DFT results

Calculations on beryllium lead tin telluride (BePbSn₂Te₄) [P2/m] with PET-OMAD-S (machine-learned potential) yield a lowest optical phonon at the zone centre (negative if imaginary) of -164.4 cm⁻¹.